When Pu3Si2 (tetragonal, P4/mbm) is measured, the density is 11.33 g/cm³. With DFT-r2SCAN, we obtain for the plutonium silicide Pu3Si2 (P2_1/c) a density ρ of 11.1 g cm⁻³.
With DFT-r2SCAN, we obtain for Sr5In2Sn intermetallic (I4/mcm) a density ρ of 4.21 g cm⁻³.